Na2TlPO4 (I-42m); SevenNet-l3i5 (machine-learned potential); volume of the unit cell: 244.8 Å³; number of formula units Z: 2; volume per atom: 15.30 Å³
CoTaN2 (P-6m2); GGA-PBE; volume of the unit cell (Z = 1): 40.97 Å³
InAlTe3 (Cc); r²SCAN; volume of the unit cell: 700.1 Å³; number of formula units Z: 4
IrCo2Al (P4/mmm); r²SCAN; volume of the unit cell (Z = 1): 47.58 Å³; volume per atom: 11.90 Å³
Co2ZrGe2 (I4/mmm); r2SCAN+rVV10; volume of the unit cell (Z = 2): 142.5 Å³
YVSe4 (I4_1/a); PET-OMAD-S (machine-learned potential); volume of the unit cell (Z = 4): 577.8 Å³; volume per atom: 24.07 Å³
hcp Cd (P63/mmc); GGA-PBEsol; volume of the unit cell (2 atoms): 41.80 Å³
ScInN2 (Pmc2_1); GGA-PBEsol; volume of the unit cell: 118.2 Å³; number of formula units Z: 2